Calculated properties

| crystal | space group | theory | result |
|---|---|---|---|
| Fe3RhO | Pm-3m | r²SCAN | interband ε2 (0.5 eV) 62; interband ε2 (0.75 eV) 41; interband ε2 (1 eV) 36; interband ε2 (1.25 eV) 32; interband ε2 (1.5 eV) 25; interband ε2 (2 eV) 22 |
| tetragonal SnZn2Au2 | I4/mmm | r²SCAN | interband ε2 (0.5 eV) 78; interband ε2 (0.75 eV) 77; interband ε2 (1 eV) 61; interband ε2 (1.25 eV) 48; interband ε2 (1.5 eV) 31; interband ε2 (2 eV) 19 |
| orthorhombic In5Rh6Nb | Cmmm | r²SCAN | interband ε2 (3 eV) 14; interband ε2 (5 eV) 8.2 |
| tetragonal Bi2CdBa | I4/mmm | r²SCAN+rVV10 | interband ε2 (0.5 eV) 6.4; interband ε2 (0.75 eV) 7.3; interband ε2 (1 eV) 4.0; interband ε2 (1.25 eV) 3.5; interband ε2 (1.5 eV) 4.8; interband ε2 (2 eV) 10 |
| cubic Zn6V | Fm-3m | r²SCAN | interband ε2 (3 eV) 27; interband ε2 (5 eV) 5.1 |
| LaRh3Si7 | R-3c | r²SCAN | interband ε2 (0.5 eV) 9.5; interband ε2 (0.75 eV) 13; interband ε2 (1 eV) 19; interband ε2 (1.25 eV) 24; interband ε2 (1.5 eV) 23; interband ε2 (2 eV) 18 |
| rhombohedral AgPt3B | R-3m | r²SCAN | interband ε2 (3 eV) 11; interband ε2 (5 eV) 6.2 |
| orthorhombic CuIrCa3 | Pmmn | r²SCAN | interband ε2 (3 eV) 10; interband ε2 (5 eV) 3.9 |
| orthorhombic PdNb2Ta2 | Fmmm | r²SCAN | interband ε2 (0.5 eV) 109; interband ε2 (0.75 eV) 77; interband ε2 (1 eV) 50; interband ε2 (1.25 eV) 35; interband ε2 (1.5 eV) 28; interband ε2 (2 eV) 22 |
| Sr8PdGe2 | C2/m | r²SCAN | interband ε2 (3 eV) 8.2; interband ε2 (5 eV) 3.0 |
| Pt3P2 | C2/c | r²SCAN | interband ε2 (3 eV) 15; interband ε2 (5 eV) 9.4 |
| Ag3ScSb3Se8 | R-3m | r²SCAN | interband ε2 (0.5 eV) 8.2; interband ε2 (0.75 eV) 2.2; interband ε2 (1 eV) 3.0; interband ε2 (1.25 eV) 7.1; interband ε2 (1.5 eV) 14; interband ε2 (2 eV) 16 |
| tetragonal GaPt12Zr3 | P4/mmm | r²SCAN | interband ε2 (0.5 eV) 22; interband ε2 (0.75 eV) 22; interband ε2 (1 eV) 17; interband ε2 (1.25 eV) 23; interband ε2 (1.5 eV) 33; interband ε2 (2 eV) 36 |
| trigonal Ni6Sc2Si | P-3m1 | r²SCAN | interband ε2 (0.5 eV) 105; interband ε2 (0.75 eV) 49; interband ε2 (1 eV) 39; interband ε2 (1.25 eV) 33; interband ε2 (1.5 eV) 31; interband ε2 (2 eV) 23 |
| monoclinic IrZr | P2_1/m | r²SCAN | interband ε2 (3 eV) 17; interband ε2 (5 eV) 15 |
| tetragonal Pd6TiSr | P4/mmm | r²SCAN | interband ε2 (0.5 eV) 41; interband ε2 (0.75 eV) 17; interband ε2 (1 eV) 13; interband ε2 (1.25 eV) 25; interband ε2 (1.5 eV) 37; interband ε2 (2 eV) 28 |
| tetragonal NiMoTi2 | P4/mmm | r²SCAN | interband ε2 (0.5 eV) 70; interband ε2 (0.75 eV) 49; interband ε2 (1 eV) 40; interband ε2 (1.25 eV) 36; interband ε2 (1.5 eV) 32; interband ε2 (2 eV) 36 |
| orthorhombic AgPd5Sc2 | Pbam | r²SCAN | interband ε2 (3 eV) 14; interband ε2 (5 eV) 7.5 |
| Mg5AgAu2 | Pbam | r²SCAN | interband ε2 (3 eV) 5.0; interband ε2 (5 eV) 2.6 |
| orthorhombic Pt3Ca2 | Cmce | r²SCAN | interband ε2 (0.5 eV) 23; interband ε2 (0.75 eV) 25; interband ε2 (1 eV) 24; interband ε2 (1.25 eV) 24; interband ε2 (1.5 eV) 25; interband ε2 (2 eV) 14 |
| monoclinic Zn3Pd2La2 | C2/m | r²SCAN | interband ε2 (3 eV) 8.9; interband ε2 (5 eV) 6.3 |
| monoclinic Sc5PS5 | C2/m | r²SCAN | interband ε2 (3 eV) 4.3; interband ε2 (5 eV) 7.1 |
| tetragonal IrRh2Ni | P4mm | r²SCAN | interband ε2 (3 eV) 14; interband ε2 (5 eV) 4.5 |
| V3Cr2 | I4/mmm | r²SCAN | interband ε2 (3 eV) 28; interband ε2 (5 eV) 8.9 |
| hexagonal InMgCa | P6_3/mmc | r²SCAN | interband ε2 (3 eV) 13; interband ε2 (5 eV) 3.8 |
| cubic IrMg3Ba | Pm-3m | r²SCAN | interband ε2 (3 eV) 9.9; interband ε2 (5 eV) 3.6 |
| Remeika phase Sn13Rh4Sm3 | - | r²SCAN | interband ε2 (0.5 eV) 102; interband ε2 (0.75 eV) 53; interband ε2 (1 eV) 40; interband ε2 (1.25 eV) 37; interband ε2 (1.5 eV) 35; interband ε2 (2 eV) 28 |
| orthorhombic Pd4Y3As4 | Immm | r²SCAN | interband ε2 (0.5 eV) 31; interband ε2 (0.75 eV) 22; interband ε2 (1 eV) 18; interband ε2 (1.25 eV) 16; interband ε2 (1.5 eV) 12; interband ε2 (2 eV) 13 |
| hexagonal Ag2Pt3Ba | P6/mmm | r²SCAN | interband ε2 (3 eV) 12; interband ε2 (5 eV) 4.7 |
| trigonal Rh2HfP2 | P-3m1 | r²SCAN | interband ε2 (3 eV) 14; interband ε2 (5 eV) 11 |
| tetragonal In2Ni9Cr | P4/mmm | r²SCAN | interband ε2 (0.5 eV) 78; interband ε2 (0.75 eV) 77; interband ε2 (1 eV) 80; interband ε2 (1.25 eV) 57; interband ε2 (1.5 eV) 44; interband ε2 (2 eV) 23 |
| cubic GaCu6Ca12 | Im-3 | r²SCAN | interband ε2 (3 eV) 5.5; interband ε2 (5 eV) 2.7 |